crystal  symmetry  case  method  phonon frequency below which 50% of the heat is carried for a grain size of 100 nm [cm^-1]  phonon frequency below which 90% of the heat is carried for a grain size of 100 nm [cm^-1]
tetragonal barium neodymium cobalt sulfide BaNd<sub>2</sub>CoS<sub>5</sub>  I4/mcm  600 K  r2SCAN  46  151
rock salt zinc(II) oxide  -  300 K  r2SCAN  140  308
monoclinic calcium iron nitride Ca<sub>11</sub>Fe<sub>2</sub>N<sub>10</sub>  Cm  300 K  r2SCAN  71  210
chalcopyrite LISe  -  300 K  r2SCAN+rVV10  40  82
Gd5O4(SeO3)2Br3  C2/m  at 300 K  r2SCAN  58  463
rhombohedral Mn<sub>3</sub>PSe<sub>8</sub>  R-3m  300 K  r2SCAN+rVV10  70  125
tetragonal Zn<sub>2</sub>SnGeP<sub>4</sub>  I-4  600 K  r2SCAN  69  132
PtVO4  I41md  at 300 K  r2SCAN  111  228
orthorhombic potassium copper oxide K<sub>3</sub>Cu<sub>2</sub>O<sub>4</sub>  Cmcm  300 K  r2SCAN  68  356
Sr2MnS3  Pnma  at 600 K  r2SCAN  54  128
cubic barium ruthenate  -  600 K  r2SCAN  114  317
ZrTiO4  P2/c  at 300 K  r2SCAN  128  373
cubic intermetallic TaFeRuGa  F-43m  600 K  r2SCAN  114  220
tetragonal ordered AlSb<sub>0.5</sub>P<sub>0.5</sub>  P-4m2  600 K  r2SCAN+rVV10  78  179
orthorhombic potassium sodium gallium oxide KNa<sub>2</sub>GaO<sub>3</sub>  Pnma  300 K  r2SCAN  61  294
beta-technetium trichloride  -  300 K  r2SCAN+rVV10  64  140
orthorhombic Nd<sub>2</sub>SiO<sub>4</sub>Se  Pbcm  300 K  r2SCAN  72  315
monoclinic strontium copper ruthenium oxide Sr<sub>6</sub>CuRu<sub>2</sub>O<sub>12</sub>  C2/m  300 K  r2SCAN  68  328
monoclinic calcium bismuth chromium oxide Ca<sub>2</sub>BiCrO<sub>6</sub>  P2<sub>1</sub>/m  300 K  r2SCAN+U  72  278
K2Hf2O5  Pnna  at 300 K  r2SCAN  62  420
cubic copper aluminum sulfide CuAl<sub>5</sub>S<sub>8</sub>  F-43m  300 K  r2SCAN  81  227
rhombohedral GdZnPO  R-3m  600 K  r2SCAN  72  133
tetragonal Zn<sub>2</sub>SnGeN<sub>4</sub>  I-4  300 K  r2SCAN  98  191
monoclinic MnSc<sub>2</sub>Se<sub>2</sub>S<sub>2</sub>  Cm  300 K  r2SCAN  65  204